Q: What does r2SCAN+rVV10 give for C13H14Cl2CoN2 in P21/m?
A: The unit cell volume (64 atoms) is 657.9 Å³.

Q: What does rVV10 give for VZrHfTe6 in R3, no. 146?
A: The unit cell volume (hexagonal axes, Z = 3) is 803.7 Å³.

Q: What does r2SCAN+D3(BJ)+SOC give for TaLaBa2O6 in C2/m, no. 12?
A: The unit cell volume (20 atoms) is 320.8 Å³.

Task: estimate the HISS result for Al2PtCo in Pmc21, no. 26.
Answer: unit cell volume 105.7 Å³ and number of formula units Z 2

Task: estimate the optPBE-vdW result for ε-Fe2N-type divanadium carbide.
Answer: unit cell volume 99.19 Å³ and number of formula units Z 3

Q: What does r2SCAN give for CrVO4-type indium phosphate in Cmcm, no. 63?
A: The unit cell volume (Z = 4) is 293.6 Å³ and the volume per atom is 12.24 Å³.

Task: estimate the PBEsol+U result for AlRuLa2O6 in Fm-3m, no. 225.
Answer: unit cell volume (Z = 4) 453.5 Å³

Task: estimate the r2SCAN+rVV10 result for NbCuN2 in R-3m, no. 166.
Answer: unit cell volume (hexagonal axes) 147.6 Å³ and number of formula units Z 3

Q: What does PET-MAD-S 1.6 (machine-learned potential) give for CuAu5 in P-62m, no. 189?
A: The unit cell volume is 101.4 Å³, the number of formula units Z is 1 and the volume per atom is 16.91 Å³.

Q: What does PBEsol give for VBiSrO5 in P-1, no. 2?
A: The unit cell volume (Z = 2) is 250.4 Å³.

Q: What does LDA give for GaScBa2O4F2 in I4/mmm, no. 139?
A: The unit cell volume (Z = 2) is 261.1 Å³.

Task: estimate the r2SCAN+SOC result for WS in I41md.
Answer: unit cell volume (Z = 4) 115.6 Å³

Q: What does MACE-MPA-0 (machine-learned potential) give for Zr2Ga in I4/mcm?
A: The unit cell volume is 244.1 Å³, the number of atoms in the cell is 12 and the volume per atom is 20.34 Å³.

Task: estimate the PET-MAD-S 1.6+D3(BJ) (machine-learned potential) result for SbN2F5 in Immm, no. 71.
Answer: unit cell volume (Z = 2) 269.0 Å³

Q: What does r2SCAN give for ReRbSiN4 in P63, no. 173?
A: The unit cell volume is 244.3 Å³ and the number of formula units Z is 2.

Q: What does PBE give for Cs3HBr2 in P-6m2, no. 187?
A: The unit cell volume (6 atoms) is 272.0 Å³.

Q: What does r2SCAN+rVV10 give for CaAu4Zn2 in I4/mmm?
A: The unit cell volume (14 atoms) is 251.3 Å³.

Task: estimate the r2SCAN result for Zn4Nd3Si4 in Immm, no. 71.
Answer: unit cell volume 428.8 Å³ and number of atoms in the cell 22

Q: What does PET-MAD-S 1.6+D3(BJ) (machine-learned potential) give for alpha-beryllium bromide?
A: The unit cell volume (Z = 4) is 318.5 Å³.

Task: estimate the PBEsol result for IrMoWO9 in P4mm, no. 99.
Answer: unit cell volume (Z = 1) 162.4 Å³ and volume per atom 13.53 Å³

Q: What does SOGGA give for CuAgLi in Imm2, no. 44?
A: The unit cell volume is 82.05 Å³ and the number of atoms in the cell is 6.

Task: estimate the PBE+D3(BJ) result for TiZrS2Se2 in P3m1.
Answer: unit cell volume 127.4 Å³ and number of formula units Z 1

Task: estimate the SOGGA11 result for LaScZn4 in P6/mmm.
Answer: unit cell volume (6 atoms) 129.9 Å³

Task: estimate the Stillinger-Weber (force field) result for HgZnTe2 in P3m1.
Answer: unit cell volume 123.5 Å³ and number of atoms in the cell 4

Task: estimate the r2SCAN+rVV10 result for WV3Te7Se in R3m, no. 160.
Answer: unit cell volume (hexagonal axes) 912.6 Å³, number of atoms in the cell 36 and volume per atom 25.35 Å³

Q: What does revPBE give for columbite-type magnesium niobate?
A: The unit cell volume (36 atoms) is 429.8 Å³.

Q: What does HSE06 give for HfCoGa2 in Cmcm?
A: The unit cell volume is 239.4 Å³ and the number of atoms in the cell is 16.

Task: estimate the PBE result for PbGeSSe in P4/mmm, no. 123.
Answer: unit cell volume (Z = 1) 101.9 Å³

Q: What does r2SCAN give for β-Cu4BaS3?
A: The unit cell volume is 581.4 Å³ and the number of formula units Z is 4.

Task: estimate the SevenNet-0 (machine-learned potential) result for Ni3PtFe4 in C2/m, no. 12.
Answer: unit cell volume 188.7 Å³, number of formula units Z 2 and volume per atom 11.80 Å³

Q: What does r2SCAN+U give for CuAg2CaF6 in P21/c, no. 14?
A: The unit cell volume is 275.2 Å³ and the number of atoms in the cell is 20.

Q: What does r2SCAN+rVV10 give for PbNaAsTe3 in Cm, no. 8?
A: The unit cell volume is 369.7 Å³ and the number of atoms in the cell is 12.